Computed values

* Ge5 S5 Se1 Sn1 (P3m1, trigonal), biaxially strained by -1.5% in the (10-10) plane: PBEsol c lattice constant 19.04 Å
* Ge1 Pb1 Sn2 (P-6m2, hexagonal), biaxially strained by +1.6% in the (10-10) plane: r²SCAN c lattice constant 15.31 Å, mass density 6.280 g cm⁻³, nearest-neighbor distance averaged over all atoms 2.736 Å, shortest bond length from Pb to its first coordination sphere 2.872 Å, maximum distance from Pb to its first-shell neighbors 3.020 Å, out-of-plane strain ε_⊥ for the (10-10) orientation -1.169 %
* Cu2 Ge1 La6 Se14 Si1 (P3, trigonal), uniaxially strained by -1.2% along [1-100]: r²SCAN c lattice constant 6.192 Å, mass density 5.833 g cm⁻³, nearest-neighbor distance averaged over all atoms 2.497 Å, shortest bond length from Ge to its first coordination sphere 2.328 Å, maximum distance from Ge to its first-shell neighbors 2.374 Å, avg. transverse strain ε_T 0.350 %
* Nb4GaC2 (R-3m), +1% uniaxial strain along [11-20]: r²SCAN c lattice constant 35.25 Å, mass density 7.654 g cm⁻³, nearest-neighbor distance averaged over all atoms 2.275 Å, shortest bond length from Ga to its first coordination sphere 2.839 Å, maximum distance from Ga to its first-shell neighbors 3.170 Å, avg. transverse strain ε_T -0.280 %
* 4Hb-TaSe2 (P63/mmc), Al substituting for Ta (site 1 of 2), 1 in 12: r2SCAN+D3(BJ) (remark: doubtful) c lattice constant 25.08 Å
* Bi2 Cd1 K2 Rb2 (R-3m, rhombohedral), biaxially strained by +2% in the (10-10) plane: r²SCAN c lattice constant 30.71 Å, mass density 3.636 g cm⁻³, nearest-neighbor distance averaged over all atoms 3.310 Å, shortest bond length from Cd to its first coordination sphere 2.760 Å, maximum distance from Cd to its first-shell neighbors 2.760 Å, out-of-plane strain ε_⊥ for the (10-10) orientation -1.052 %
* Ir3 Sc2 Ti2 (R-3m, rhombohedral), uniaxially strained by +1.5% along [1-100]: PBEsol c lattice constant 21.83 Å, mass density 10.52 g cm⁻³, nearest-neighbor distance averaged over all atoms 2.656 Å, shortest bond length from Ir to its first coordination sphere 2.595 Å, maximum distance from Ir to its first-shell neighbors 3.030 Å, avg. transverse strain ε_T -0.507 %
* B2 Ge1 Hg1 O6 (R-3, rhombohedral), biaxially strained by -1.5% in the (11-20) plane: r²SCAN c lattice constant 15.31 Å, mass density 6.553 g cm⁻³, nearest-neighbor distance averaged over all atoms 1.520 Å, shortest bond length from O to its first coordination sphere 1.371 Å, maximum distance from O to its first-shell neighbors 1.377 Å, out-of-plane strain ε_⊥ for the (11-20) orientation 1.138 %